Simulation summary

With r2SCAN meta-GGA, we obtain for Se substituting for Bi in Bi2F2OSr2Ti2 in Fmmm (1 out of 8) (remark: doubtful: the cell's symmetry or starting geometry may have kept it from a lower structure) a mean density of states in a window of roughly ±0.4 eV centred on E_F of 0.328 states/eV per atom.

Calculations on Ni substituting for Cu in Ta4CuGa in I422 (1 in 4) with r²SCAN-L yield a mean density of states in a window of roughly ±0.4 eV centred on E_F of 0.743 states/eV per atom.

Calculations on a neutral Ta vacancy in tantalum copper germanide TaCuGe2 in P4/nmm (32-atom host supercell) with r2SCAN meta-GGA yield a mean density of states in a window of roughly ±0.4 eV centred on E_F of 0.251 states/eV per atom.

With r2SCAN meta-GGA, we obtain for Bi substituting for Si in zirconium tantalum silicide Zr2TaSi2 in P4/mbm (12.5% Bi-doped) (remark: doubtful: the average over energy may be far from the value at the Fermi level itself, and can even change the other way) a mean density of states in a window of roughly ±0.4 eV centred on E_F of 0.395 states/eV per atom.

With r²SCAN+SOC, we obtain for intermetallic ZrTaIr6 in P4/mmm a mean density of states in a window of roughly ±0.4 eV centred on E_F of 0.521 states/eV per atom.

Calculations on Sb substituting for In in blue gold (AuIn2) (1 out of 16) with HSE06 hybrid DFT yield a mean density of states in a window of roughly ±0.4 eV centred on E_F of 0.301 states/eV per atom.

Calculations on LuCo3CuC in P6/mmm with DFT (PBEsol) yield a mean density of states in a window of roughly ±0.4 eV centred on E_F of 0.983 states/eV per atom.

With MN12-L, we obtain for intermetallic Ta3W2Al6 in Cmmm a mean density of states in a window of roughly ±0.4 eV centred on E_F of 0.431 states/eV per atom.

With r2SCAN meta-GGA, we obtain for the zirconium indium gallium nitride Zr6InGa2N3 in C2/m a mean density of states in a window of roughly ±0.4 eV centred on E_F of 0.382 states/eV per atom.

With DFT (PBEsol), we obtain for intermetallic MoNi3Cu2Pd2 in Pm (2/2 SL) a mean density of states in a window of roughly ±0.4 eV centred on E_F of 0.974 states/eV per atom.

Calculations on Sb substituting for Bi in Ti6ZnBi in Pm-3 (1 in 4) with r2SCAN meta-GGA yield a mean density of states in a window of roughly ±0.4 eV centred on E_F of 1.296 states/eV per atom.

Calculations on AsGeLa2Ni2 in P-6m2 with r2SCAN meta-GGA yield a mean density of states in a window of roughly ±0.4 eV centred on E_F of 0.651 states/eV per atom.

Calculations on a neutral Se vacancy in a sheet of Nb3Se2 (45-atom cell) with HSE06 hybrid DFT yield a mean density of states in a window of roughly ±0.4 eV centred on E_F of 0.353 states/eV per atom.

Calculations on a neutral Te vacancy in LaYSbTe in R3m (28-atom cell) with MS-B86bl yield a mean density of states in a window of roughly ±0.4 eV centred on E_F of 0.456 states/eV per atom.

With DFT (PBEsol), we obtain for the hafnium titanium vanadium oxide Hf2TiVO8 in Pmmn (remark: doubtful) a mean density of states in a window of roughly ±0.4 eV centred on E_F of 0.292 states/eV per atom.

With r²SCAN+rVV10, we obtain for the strontium lanthanum iron oxide SrLaFe2O6 in Fm-3m a mean density of states in a window of roughly ±0.4 eV centred on E_F of 0.239 states/eV per atom, a spin polarization near E_F of -19.57 % and a maximum local spin moment of 3.432 Bohr magnetons.

With WC, we obtain for CaAuIn in Pnma a mean density of states in a window of roughly ±0.4 eV centred on E_F of 0.453 states/eV per atom.

With BEEF-vdW, we obtain for Ni substituting for Al in intermetallic LaYAl2 in Fm-3m (1 out of 16) a mean density of states in a window of roughly ±0.4 eV centred on E_F of 0.591 states/eV per atom.

With HSE03, we obtain for intermetallic MnRh5Ga6 in Immm (cell parameters taken from MnCo5Ga6) a mean density of states in a window of roughly ±0.4 eV centred on E_F of 0.171 states/eV per atom.

With HSE12s, we obtain for the magnesium nickel silicide MgNiSi in P4/nmm a mean density of states in a window of roughly ±0.4 eV centred on E_F of 0.370 states/eV per atom.

Calculations on Zr substituting for Y in intermetallic Y2PtCu4Ga3 in P-4m2 (1 out of 8) with r2SCAN meta-GGA yield a mean density of states in a window of roughly ±0.4 eV centred on E_F of 0.504 states/eV per atom.

With r²SCAN+D3(BJ)-ATM, we obtain for Al6Ge2Rh6Si in R-3 a mean density of states in a window of roughly ±0.4 eV centred on E_F of 0.381 states/eV per atom.

With r²SCAN-L, we obtain for the lanthanum germanide La4Ge3 in I-43d (remark: doubtful) a mean density of states in a window of roughly ±0.4 eV centred on E_F of 0.461 states/eV per atom.

Calculations on Sn substituting for Nb in A15 GeNb3 (1 out of 24) with DFT-LDA yield a mean density of states in a window of roughly ±0.4 eV centred on E_F of 0.872 states/eV per atom.